Calculated properties

Calculations on SnPtBr6 in P1 with rev-vdW-DF2 yield a density of 5.30 g/cm³ and an energy above competing phases of 22 meV/atom.
Calculations on NbCu2KS4 in P2 with r2SCAN yield a density of 3.18 g/cm³, an energy above competing phases of 7 meV/atom and a cohesive energy of 4.35 eV/atom.
With PBEsol, we obtain for PtNi2Ti in Fm-3m a density of 11.81 g/cm³, a mean distance to the nearest neighbour of 2.544 Å, a lattice constant a of 5.874 Å and a mean distance from the Pt site to its 8 nearest neighbours of 2.544 Å.
Calculations on NaFeO2 in I-42d with r²SCAN+U yield a density of 3.42 g/cm³. In the lab, NaFeO2 (phase not stated) shows a density of 4.05 g/cm³.
Calculations on Os3CoNbTa3 in R-3m with r2SCAN yield a density of 16.75 g/cm³, a cohesive energy of 7.69 eV/atom and a states at Fermi level of 0.84 per eV per atom.
Calculations on OsRuV2 in Fm-3m (NSP calculation) with r2SCAN yield a density of 12.15 g/cm³, a cohesive energy of 6.24 eV/atom and a states at Fermi level of 1.38 per eV per atom.
Calculations on GaYbSi in P-6m2 with r2SCAN yield a density of 7.53 g/cm³, an energy above competing phases of 1 meV/atom, a cohesive energy of 3.80 eV/atom and a states at Fermi level of 0.45 per eV per atom.
With r2SCAN, we obtain for Ir3LuB in Pm-3m a density of 17.50 g/cm³, a cohesive energy of 7.11 eV/atom and a states at Fermi level of 0.45 per eV per atom.
Calculations on Be2Cu2ZrSi in Cmmm with r2SCAN yield a density of 6.02 g/cm³, an energy above competing phases of 84 meV/atom, a cohesive energy of 4.64 eV/atom and a states at Fermi level of 0.32 per eV per atom.
Calculations on CaIrSi3 in I4mm with r2SCAN yield a density of 6.08 g/cm³, an energy above competing phases of -13 meV/atom, a cohesive energy of 5.31 eV/atom and a states at Fermi level of 0.37 per eV per atom.
Calculations on TiBaLi2Se4 in Fddd with PBE yield a density of 3.93 g/cm³ and a cohesive energy of 4.00 eV/atom.
With r2SCAN, we obtain for Ba2PrNbO6 in R-3 a density of 6.25 g/cm³ and an energy above competing phases of -21 meV/atom. In experiments on Ba2PrNbO6 (Fm-3m), the density is 6.462 g/cm³.